First-principles data

According to GFN1-xTB (tight binding), Sn4Si3Ge [P3m1] (-1.5% biaxial strain in the (0001) plane) has a cell volume per atom of 27.1 Å^3/atom.
At the r²SCAN level, CaGe(PO4)2 [C2/c, #15] shows a Ge 4s orbital occupancy per atom of 0.6, an occupied Ge 4s band center relative to the valence band maximum of -9.65 eV, a Ge 4p orbital occupancy per atom of 1.0, an occupied Ge 4p band center relative to the valence band maximum of -6.64 eV, a P 3p orbital occupancy per atom of 1.1 and an occupied P 3p band center relative to the valence band maximum of -5.23 eV.
At the r²SCAN level, NaMoSi2O6 [C2/c, #15] shows an enthalpy of formation of -2.59 eV/atom.
According to r2SCAN with hybrid band edges, an amorphous Y2Zn2O5/4H-SiC gate stack (remark: a learned potential made the glass) has a hole tunneling barrier of 2.423 eV.